DFT results

Within DFT-r2SCAN, PbCePdS3 (P21/m) is found to have a nearest-neighbour Pd–S distance of 2.31 Å, a nearest-neighbour Ce–S distance of 2.76 Å and a nearest-neighbour Pb–S distance of 2.93 Å.

Sc3ZrIr4 (R-3m, #166) was studied in DFT-r2SCAN, where its average Sc Bader charge equals 1.64 e, its average Zr Bader charge equals 1.78 e and its average Ir Bader charge equals -1.68 e.

YZrNi10 (Pmmm) was studied in r2SCAN + SOC, where its dimensionless magnetic hardness (κ) equals 1.58, its theoretical (BH)_max equals 12 kJ/m³ and its spin-only saturation magnetization μ₀M_s equals 0.25 T.

Within r2SCAN + SOC, Rb2LiNbS4 (Fddd, #70) is found to have a r²SCAN energy gap with spin-orbit interaction of 2.52 eV.

The (001) surface of Li2Ba6Zn (Fmmm) was studied in DFT (LDA), where its electron work function equals 2.83 eV.

VSiSb (P4/nmm, #129) was studied in DFT-r2SCAN, where its elastic constant C11 equals 274 GPa, its elastic constant C12 equals 84.4 GPa, its elastic constant C13 equals 66.7 GPa, its elastic constant C33 equals 255 GPa, its elastic constant C44 equals 122 GPa and its elastic constant C66 equals 138 GPa.

RbK3Au2As2 (Pm, #6) was studied in r2SCAN+rVV10, where its average on-site force constant of Rb equals 34 N/m, its average on-site force constant of K equals 27 N/m, its average on-site force constant of Au equals 86 N/m and its average on-site force constant of As equals 103 N/m.

Within DFT-PBEsol, TiVCr2N4 (Pm, #6) (remark: doubtful: it relaxed to a cell whose proportions differ from the given one's by over 8%) is found to have a magnetic moment per atom of 0.35 μB per atom.

Within DFT-r2SCAN, YInGa2 (P4/mmm) is found to have an Y 4d PDOS at E_F (states/eV/Y atom) of 0.44, an In 5s PDOS at E_F (states/eV/In atom) of 0.071, an In 5p PDOS at E_F (states/eV/In atom) of 0.21, a Ga 4s PDOS at E_F (states/eV/Ga atom) of 0.097 and a Ga 4p PDOS at E_F (states/eV/Ga atom) of 0.25.

Within HSE06 + SOC, electron carriers in Rb2Sr(SeO4)2 (R-3m, #166) is found to have a Seebeck coefficient at 600 K and a carrier concentration of 1e+18 cm⁻³ of -491 μV/K, a Seebeck coefficient at 600 K and a carrier concentration of 1e+19 cm⁻³ of -296 μV/K and a Seebeck coefficient at 600 K and a carrier concentration of 1e+20 cm⁻³ of -122 μV/K.

Sr4LaCo5O15 (C2, #5) was studied in r2SCAN+U, where its density of states at the Fermi level equals 0.13 per eV per atom.

CsLiMnTe2 (I-4m2, #119) was studied in SevenNet-0 (machine-learned potential) (remark: not the ground state), where its volume equals 34.2 Å³ per atom.

Rb2Li3F5 (Ibam, #72) was studied in DFT-r2SCAN, where its E_hull equals 64 meV atom⁻¹, its cohesive energy (E_coh) equals 4.05 eV atom⁻¹ and its calculated density equals 2.86 g/cm^3.

MgLaPt2Al2 (P-3m1, #164) was studied in MGGAC, where its calculated electronic band gap equals 0.00 eV.

Within HSE06 + SOC, the junction between Ga0.75In0.25As and In0.6875Al0.25Ga0.0625As, pseudomorphic on Ga0.75In0.25As(001) is found to have a conduction band lineup (In0.6875Al0.25Ga0.0625As measured from Ga0.75In0.25As) of 0.0453 eV, a valence band lineup (Ga0.75In0.25As measured from In0.6875Al0.25Ga0.0625As) of 0.0107 eV, a calculated energy gap of Ga0.75In0.25As of 0.883 eV and a calculated energy gap of In0.6875Al0.25Ga0.0625As of 0.939 eV.

Sr2IrPt3Sb4 (P-4m2) was studied in DFT-r2SCAN, where its unscreened free-electron (Drude) plasma energy equals 4.12 eV, its smallest principal Drude plasma energy ħω_p equals 2.41 eV, its energy of the lowest-lying plasmon equals 14.03 eV, its −ε_1/ε_2 at 633 nm equals 0.26, its solar absorptance of an opaque sample equals 44 % and its visible light transmittance of a 10 nm film equals 38 %.

Within r2SCAN+U+rVV10, KCdVCl6 (Cc) is found to have a density of states effective mass for electrons of 13 m0, a CB effective density of states at room temperature of 1.2e+21 cm⁻³, a separation between the lowest conduction band and the next one of the same spin of 0.00 eV, a m_h* of 18 m0, a DOS effective mass m*_DOS (holes) of 11 m0 and an effective valence band density of states (300 K) of 8.6e+20 cm⁻³.

A neutral Pb-site vacancy in PbTi2O6 (C2/m, #12) (Pb-rich) was studied in DFT-r2SCAN, where its energy of formation with atoms fixed at their unrelaxed positions equals 10.82 eV and its Δμ_tot equals 2 Bohr magnetons.

LiAlP2S6 (C2/c, #15) was studied in r2SCAN+rVV10, where its DOS effective mass m*_DOS (holes) equals 3.6 m0, its effective valence band density of states (300 K) equals 1.7e+20 cm⁻³ and its energy offset between the first and second valence bands equals 0.03 eV.

wurtz-kesterite Ag2ZnSiS4 was studied in DD-r2SCANH with spin-orbit coupling, where its calculated electronic band gap equals 3.38 eV. When it is measured, the optical gap is 3.28 eV.

Within r2SCAN+rVV10, Tb2S2IBr (Pmm2, #25) is found to have a volume of 31.7 Å³ per atom.

Ca5MnCl12 (C2/m) was studied in r2SCAN+U+rVV10, where its VBM offset between the two spin channels equals 0.59 eV and its opposite-spin conduction band edge above the CBM equals 0.25 eV.

YSnS (P4/nmm, #129) was studied in DFT-r2SCAN, where its mean imaginary part of the interband dielectric function from 800 to 2500 nm equals 3.0.

ZrNb6Cl18 (R-3) was studied in r2SCAN+rVV10, where its m_h* (ab plane) equals 15 m0 and its hole effective mass along the c axis equals 6.4 m0.